| formula | space group | theory | result |
|---|---|---|---|
| KNaS3 | Cmc21 | r²SCAN+rVV10 | unit-cell volume (20 atoms) 494.4 Å³; volume per atom 24.72 Å³ |
| Ga$_{3}$B$_{2}$As$_{5}$ | Imm2 | HSE06 | volume of the conventional unit cell (Z = 2) 375.3 Å³ |
| Mn$_{3}$Co$_{4}$Pb | I4/mmm | r2SCAN | unit cell volume 203.8 Å³; number of atoms in the cell 16 |
| ScTiO | P3m1 | r2SCAN | unit cell volume 41.01 Å³; number of formula units Z 1; volume per atom 13.67 Å³ |
| theta-Al$_{2}$O$_{3}$ | - | HSE06 | conventional cell volume (20 atoms) 186.8 Å³ |
| Ca$_{2}$Cu$_{4}$Se$_{3}$S | Cm | PET-MAD-S 1.6 (machine-learned potential) | unit cell volume 379.2 Å³; number of atoms in the cell 20 |
| Mo$_{3}$CrN$_{4}$ | P-6m2 | PBE | unit cell volume (8 atoms) 76.82 Å³ |
| CdSb | Pbca | vdW-DF-cx | conventional cell volume 458.2 Å³; number of atoms in the cell 16 |
| HfNi$_{2}$N | P2/c | r2SCAN | volume of the unit cell (64 atoms) 723.2 Å³ |
| Ba$_{8}$RhIn$_{2}$ | C2/m | r2SCAN | unit-cell volume (Z = 2) 946.9 Å³ |
| Rb$_{2}$CuAuI$_{2}$Br$_{4}$ | Fmmm | PBEsol | unit cell volume 1306 Å³; number of atoms in the cell 40 |
| Ag$_{3}$Ru$_{4}$ | R-3m | PBEsol | unit cell volume (hexagonal axes) 309.8 Å³; number of formula units Z 3 |
| Mn$_{2}$PBr | R3m | rev-vdW-DF2 | unit cell volume (hexagonal axes) 232.4 Å³; number of formula units Z 3 |
| Mg$_{16}$Cd$_{7}$Sb$_{2}$Te$_{23}$ | P1 | HSEsol | volume of the conventional unit cell (48 atoms) 1617 Å³ |
| CsCuHgS$_{2}$ | Cmme | r²SCAN+rVV10 | cell volume (20 atoms) 533.0 Å³; volume per atom 26.65 Å³ |
| Ca2ZrTiO6 | Fm-3m | MACE-MPA-0 (machine-learned potential) | conventional cell volume 521.3 Å³; number of formula units Z 4 |